a-Co60Y22Fe18 / r2SCAN (remark: a learned potential made the glass) / S_vib(300 K) 4.04 k_B per atom / zero-point energy per atom 31.2 meV per atom
zirconium niobium nickel silicide (ZrNbNi2Si4) (P4mm) / PBEsol+DMFT / γ 18.400 mJ/(mol K²)
Ca2CuAl7 (P-4m2) / r2SCAN / formation energy relative to the convex hull 50 meV per atom / E_coh 3.56 eV per atom / DOS at E_F 0.23 per eV per atom / bare Sommerfeld coefficient 5.4 mJ/(mol K²) / crystal density 2.75 g/cm^3
HfGe2O6 (C2/c) / r2SCAN, harmonic / ω_upper/ω_lower of the lowest phonon gap (r2SCAN, 1 if none) 1.02 / phonon zero-point energy computed with the r2SCAN functional 75.2 meV per atom / vib. entropy (298 K, r2SCAN) 176.4 J/(mol K)
ZrAg2 (P6/mmm) / r2SCAN / formation energy relative to the convex hull 20 meV per atom / E_coh 3.87 eV per atom / DOS at E_F 0.66 per eV per atom / bare Sommerfeld coefficient 4.68 mJ/(mol K²) / crystal density 9.13 g/cm^3
LaYCo2 intermetallic (Amm2), (010) surface plane, 10.0 Å film / PBEsol+DMFT / γ 11.984 mJ/(mol K²)
Fe5Co2 intermetallic (I4/mmm) / r2SCAN / formation energy relative to the convex hull 0.0 meV per atom / E_coh 4.83 eV per atom / DOS at E_F 0.35 per eV per atom / bare Sommerfeld coefficient 5.67 mJ/(mol K²) / crystal density 8.20 g/cm^3
TiPtZn intermetallic (P63/mmc) / r2SCAN / formation energy relative to the convex hull 36 meV per atom / E_coh 4.70 eV per atom / DOS at E_F 0.43 per eV per atom / bare Sommerfeld coefficient 3.06 mJ/(mol K²) / crystal density 11.52 g/cm^3 / formation enthalpy with spin-orbit coupling -0.740 eV per atom
Cu2Ti4SbP5 (Fmm2) / PBEsol+DMFT / γ 12.85 mJ/(mol K²)
yttrium silver telluride (YAg2Te3) (C2/m) / r2SCAN+rVV10 / formation energy relative to the convex hull 78 meV per atom / E_coh 3.70 eV per atom / DOS at E_F 0.44 per eV per atom / bare Sommerfeld coefficient 6.30 mJ/(mol K²) / crystal density 6.46 g/cm^3 / formation enthalpy with spin-orbit coupling -0.673 eV per atom
gallium bismuth oxide (GaBiO4) (Cmmm) / r2SCAN / average linear CTE at 300 K 5.042 10⁻⁶/K / Gruneisen gamma at 300 K 0.992 / molar heat capacity at constant pressure and 300 K 115.98 J/(mol K) / S_298.15 119.04 J/(mol K)
alpha-potassium hydrogen difluoride (KHF2) / r2SCAN / heat capacity C_v at 50 K 22.8 J/(mol K) / heat capacity C_v at 100 K 48.0 J/(mol K) / heat capacity C_v at 200 K 62.8 J/(mol K) / heat capacity C_v at 298 K 69.6 J/(mol K) / heat capacity C_v at 600 K 84.4 J/(mol K) / heat capacity C_v at 1000 K 92.8 J/(mol K) [observed: heat capacity = 76.82 J/(mol K) (tetragonal, 298 K)]
TiTaW2 intermetallic (Imm2) / PBEsol+DMFT / γ 8.728 mJ/(mol K²)
strontium manganese cobalt arsenide (SrMnCoAs2) (F222) / PBEsol+DMFT / γ 16.680 mJ/(mol K²)
CoPd intermetallic, film with its surfaces parallel to the (0001) planes, about 8 Å thick ({111} on the underlying cubic axes), with Ru for the outermost Pd / PBEsol+DMFT / γ 17.072 mJ/(mol K²)
vanadium digermanide (VGe2) (P6222) / PBEsol+DMFT / γ 8.043 mJ/(mol K²)